| Formula | Symmetry | Method | Remark | Result |
|---|---|---|---|---|
| Ce2CuIn8 | No. 123 | r2SCAN | One compound that might be among its lowest competing phases, Ce5Cu2In19 (structure by analogy, space group P4/mmm, with 26 atoms in its primitive cell), went uncalculated, so the energy above the hull may be too low | distance to the convex hull 2 meV/atom |
| CsBiHg2Br8 | P-1 | r²SCAN+rVV10 | - | distance to the convex hull 49 meV/atom; cohesive energy Ec 2.26 eV/atom; ρ_calc 5.39 g cm⁻³; E_form (SOC) -0.833 eV/atom |
| Ag2K2S4U | No. 12 | r2SCAN | - | distance to the convex hull 0.0 meV/atom; cohesive energy Ec 3.99 eV/atom; ρ_calc 5.02 g cm⁻³; E_form (SOC) -1.241 eV/atom |
| Cs2KBP2 | C2/m | r²SCAN+rVV10 | - | distance to the convex hull 14 meV/atom; cohesive energy Ec 3.21 eV/atom; ρ_calc 3.02 g cm⁻³ |
| AuBa6Sn2 | No. 14 | r2SCAN | - | distance to the convex hull 93 meV/atom; cohesive energy Ec 3.07 eV/atom; ρ_calc 4.89 g cm⁻³; E_form (SOC) -0.606 eV/atom |
| Rb2CuHgBr5 | Cmc21 | r²SCAN+rVV10 | - | distance to the convex hull 21 meV/atom; cohesive energy Ec 2.69 eV/atom; ρ_calc 4.90 g cm⁻³; E_form (SOC) -1.139 eV/atom |
| AgCuO8Se2 | No. 2 | r2SCAN | - | distance to the convex hull 12 meV/atom; cohesive energy Ec 3.46 eV/atom; ρ_calc 4.75 g cm⁻³ |
| CaSn3Cl8 | R-3m | r²SCAN+rVV10 | - | distance to the convex hull 73 meV/atom; cohesive energy Ec 3.47 eV/atom; ρ_calc 3.29 g cm⁻³; E_form (SOC) -1.534 eV/atom |